Calculated properties

AlScO3 in Cmcm by r²SCAN => volume of the unit cell (20 atoms) 181.6 Å³
VAg2NaF6 in P2_1/c by PBE+U => volume of the unit cell 284.4 Å³, number of formula units Z 2
ThYN2 in I4_1/amd by r²SCAN => volume of the unit cell 257.0 Å³, number of formula units Z 4, volume per atom 16.06 Å³
ordered In0.5Ga0.5As0.5Sb0.5 in P3m1 by GGA-PBE => volume of the unit cell 120.2 Å³, number of atoms in the cell 4
γ-Fe2SiO4 in Fd-3m by HSE => volume of the unit cell 557.8 Å³, number of formula units Z 8
delta-NbN by GGA-PBE => volume of the unit cell 87.30 Å³, number of formula units Z 4
C13H10N2O2 in P-1 by r2SCAN+rVV10 => volume of the unit cell 522.7 Å³, number of atoms in the cell 54
Fe2Se3 in R-3c by PET-OMat-S (machine-learned potential) => volume of the unit cell (hexagonal axes) 488.2 Å³, number of atoms in the cell 30
wurtzite SiGe by DFT-LDA => volume of the unit cell 83.30 Å³, number of formula units Z 2
V4TeS8Br4 in Pmmn by r2SCAN+rVV10 => volume of the unit cell 879.2 Å³, number of formula units Z 2
Pb2RuTaO6 in P4/mmm by TPSS => volume of the unit cell (10 atoms) 129.7 Å³
Au7InGe2 in I4/mmm by MACE-MPA-0 (machine-learned potential) => volume of the unit cell 395.2 Å³, number of atoms in the cell 20, volume per atom 19.76 Å³
Cu3MgO4 in P3m1 by GGA-PBEsol => volume of the unit cell (16 atoms) 180.8 Å³
AgLaSrTeS2 in Cmcm by r2SCAN+rVV10 => volume of the unit cell 689.8 Å³, number of formula units Z 4
SnFeLaSrO6 in Pc by r2SCAN+U => volume of the unit cell 256.0 Å³, number of atoms in the cell 20
ordered In0.25Ga0.75As0.25P0.25Sb0.5 in Cm by GGA-PBEsol => volume of the unit cell 418.5 Å³, number of atoms in the cell 16, volume per atom 26.16 Å³